DFT results

DFT-r2SCAN predicts that the Hf3Sc (11-22) surface (P63/mmc) has a surface energy of 2.0 J/m2.
DFT-r2SCAN predicts that the O7Sr3Zr2 (001) surface (I4/mmm) has a surface energy of 0.9 J/m2.
DFT-r2SCAN predicts that the Hf2Os10Sc5Ta3 (11-23) surface (R-3m) has a surface energy of 3.0 J/m2.
DFT-r2SCAN gives the (110) surface of WNiBe (Pnma) (no spin) a surface energy of 3.6 J/m2.